| compound | space group | measured | theory | remark | result |
|---|---|---|---|---|---|
| NbRb2Br4Cl2 | #139 | - | r2SCAN+rVV10 | - | energy above the convex hull 0.0 meV atom⁻¹; crystal binding energy relative to isolated atoms 3.58 eV/atom; density ρ 3.93 g/cm^3 |
| UKRbF6 | #163 | - | r2SCAN+U | - | energy above the convex hull 93 meV atom⁻¹; density ρ 3.99 g/cm^3 |
| KNa3RuO5 | C2/m | - | r²SCAN | - | energy above the convex hull 0.0 meV atom⁻¹; crystal binding energy relative to isolated atoms 4.00 eV/atom; density ρ 3.33 g/cm^3 |
| TiCr2La2BaO9 | #65 | - | r2SCAN+U | - | energy above the convex hull 19 meV atom⁻¹; density ρ 6.54 g/cm^3 |
| CH4Co2O7P2 | #15 | - | r2SCAN+rVV10 | - | energy above the convex hull 37 meV atom⁻¹; crystal binding energy relative to isolated atoms 4.82 eV/atom; density ρ 3.14 g/cm^3 |
| Ho2Si2O7 | #62 | Ho2Si2O7 (P-1): density 6110 kg/m³, or 6.11 g/cm³ (293 K) | r²SCAN | 4f levels left out | energy above the convex hull 8 meV atom⁻¹; density ρ 6.00 g/cm^3 |
| AmNaKF6 | #2 | - | r²SCAN | - | energy above the convex hull 10 meV atom⁻¹; crystal binding energy relative to isolated atoms 4.42 eV/atom; density ρ 5.46 g/cm^3; formation energy with SOC -3.416 eV/atom |
| NpCaBa2O6 | #14 | - | r2SCAN+U | - | energy above the convex hull 0.0 meV atom⁻¹; density ρ 6.65 g/cm^3 |
| Rb3Fr2AtO6 | #12 | - | r²SCAN | - | energy above the convex hull 0.0 meV atom⁻¹; density ρ 6.30 g/cm^3; formation energy with SOC -1.122 eV/atom |
| ScAgSi2O6 | #15 | - | r²SCAN | - | energy above the convex hull 6 meV atom⁻¹; crystal binding energy relative to isolated atoms 6.14 eV/atom; density ρ 4.33 g/cm^3 |
| Mg3Si2As4 | #15 | - | r²SCAN | - | energy above the convex hull 79 meV atom⁻¹; crystal binding energy relative to isolated atoms 3.31 eV/atom; density ρ 3.87 g/cm^3 |
| GdHBrCl | #187 | - | r2SCAN+rVV10 | - | energy above the convex hull 1 meV atom⁻¹; crystal binding energy relative to isolated atoms 4.26 eV/atom; density ρ 5.34 g/cm^3 |
| MnCoP2O7 | #1 | - | r2SCAN+U | - | energy above the convex hull 2 meV atom⁻¹; density ρ 3.90 g/cm^3 |
| C15H6F3NO6S | P-1 | - | r2SCAN+rVV10 | - | energy above the convex hull 316 meV atom⁻¹; crystal binding energy relative to isolated atoms 5.39 eV/atom; density ρ 1.85 g/cm^3 |
| TiK2Br4F2 | #12 | - | r2SCAN+rVV10 | - | energy above the convex hull 40 meV atom⁻¹; crystal binding energy relative to isolated atoms 3.87 eV/atom; density ρ 3.56 g/cm^3 |
| IrBa2F8 | #12 | - | r²SCAN | - | energy above the convex hull 49 meV atom⁻¹; crystal binding energy relative to isolated atoms 4.73 eV/atom; density ρ 5.16 g/cm^3; formation energy with SOC -3.097 eV/atom |
| CrZn2Cs2Te4 | #12 | - | r2SCAN+rVV10 | - | energy above the convex hull 26 meV atom⁻¹; crystal binding energy relative to isolated atoms 2.87 eV/atom; density ρ 5.33 g/cm^3; formation energy with SOC -0.788 eV/atom |
| ZrCdK2Se4 | #10 | - | r2SCAN+rVV10 | - | energy above the convex hull 18 meV atom⁻¹; crystal binding energy relative to isolated atoms 3.85 eV/atom; density ρ 4.64 g/cm^3 |
| GaNaK2P2 | #72 | density 2.521 g/cm³ (orthorhombic, X-ray density) | r2SCAN+rVV10 | - | energy above the convex hull 0.0 meV atom⁻¹; crystal binding energy relative to isolated atoms 2.79 eV/atom; density ρ 2.59 g/cm^3 |
| FeZnGe2O6 | #14 | - | r2SCAN+U | - | energy above the convex hull 29 meV atom⁻¹; density ρ 5.11 g/cm^3 |
| In2PbTl2Cl6 | #12 | - | r2SCAN+rVV10 | - | energy above the convex hull 81 meV atom⁻¹; crystal binding energy relative to isolated atoms 3.05 eV/atom; density ρ 4.84 g/cm^3; formation energy with SOC -1.080 eV/atom |
| La2ZrN2S2 | I4/mmm | - | r²SCAN | - | energy above the convex hull 29 meV atom⁻¹; crystal binding energy relative to isolated atoms 6.28 eV/atom; density ρ 5.69 g/cm^3 |
| PdZn2F6 | #162 | - | r²SCAN | - | energy above the convex hull 23 meV atom⁻¹; crystal binding energy relative to isolated atoms 3.54 eV/atom; density ρ 5.31 g/cm^3 |
| Ba8As3PBr4 | #166 | - | r2SCAN+rVV10 | - | energy above the convex hull 1 meV atom⁻¹; crystal binding energy relative to isolated atoms 4.16 eV/atom; density ρ 4.60 g/cm^3 |
| InBiTl2I6 | #146 | - | r2SCAN+rVV10 | - | energy above the convex hull 63 meV atom⁻¹; crystal binding energy relative to isolated atoms 2.42 eV/atom; density ρ 5.51 g/cm^3; formation energy with SOC -0.486 eV/atom |
| K2TlAlO4 | I-4 | - | r²SCAN | - | energy above the convex hull 75 meV atom⁻¹; crystal binding energy relative to isolated atoms 4.26 eV/atom; density ρ 4.71 g/cm^3; formation energy with SOC -1.915 eV/atom |
| UMnNa2Se4 | #10 | - | r²SCAN | - | energy above the convex hull 28 meV atom⁻¹; crystal binding energy relative to isolated atoms 4.00 eV/atom; density ρ 5.54 g/cm^3 |
| AuK3O3 | #14 | - | r²SCAN | - | energy above the convex hull 0.0 meV atom⁻¹; crystal binding energy relative to isolated atoms 3.23 eV/atom; density ρ 4.68 g/cm^3; formation energy with SOC -1.175 eV/atom |
| GaCdCuS3 | #8 | - | r²SCAN | - | energy above the convex hull 28 meV atom⁻¹; crystal binding energy relative to isolated atoms 3.49 eV/atom; density ρ 4.58 g/cm^3 |
| V2Cu2O7 | #12 | V2Cu2O7 (β (ziesite), C2/c): density 3.869 g/cm³ (calculated from X-ray cell) | r²SCAN | - | energy above the convex hull 15 meV atom⁻¹; crystal binding energy relative to isolated atoms 5.24 eV/atom; density ρ 3.89 g/cm^3 |
| Lu2PbTe4 | #10 | - | r2SCAN+rVV10 | - | energy above the convex hull 37 meV atom⁻¹; crystal binding energy relative to isolated atoms 4.40 eV/atom; density ρ 7.43 g/cm^3; formation energy with SOC -1.172 eV/atom |
| Ca3ZrSi2O9 | P21/c | density 3.48 g/cm³ (baghdadite, from X-ray cell) | r²SCAN | - | energy above the convex hull 0.0 meV atom⁻¹; crystal binding energy relative to isolated atoms 6.52 eV/atom; density ρ 3.49 g/cm^3 |